compound & symmetry & system & theory & formation energy [eV/atom] \\
\hline
CsCuCl2 & P3221 & - & r²SCAN+rVV10 & -1.47 \\
Na$_5$PrW$_4$O$_{16}$ & I4$_1$/a & nonmagnetic calculation & r²SCAN & -2.49 \\